Pb5SSe3Te [#160] by GGA-PBEsol => volume 28.8 Å³/atom